DFT results

HSEsol run on HfCoSi2 [Cmcm], (001) surface, 7.8 Å film finished: calculated band gap = 0.0 eV
HSE06 run on Cs₂HfCl₅F [No. 107] finished: calculated band gap = 5.5 eV
GW (G0W0@r²SCAN) run on Sr₂CuO₂I [No. 166] finished: calculated band gap = 3.7 eV
HSE06 run on triclinic MoO₃·H₂O finished: calculated band gap = 4.7 eV
vdW-DF-cx run on LiGaSnS4 [I-4] finished: calculated band gap = 2.2 eV
B3LYP run on CsCeCdSe3 [Cmcm], on the r2SCAN+rVV10 structure finished: calculated band gap = 3.5 eV [experiment: band gap 2.4 eV (orthorhombic)]
HSE06 run on MnIn2F4 [I4/mmm] finished: calculated band gap = 3.1 eV
HSE06 run on NiSiP2 [P-4m2] finished: calculated band gap = 0.0 eV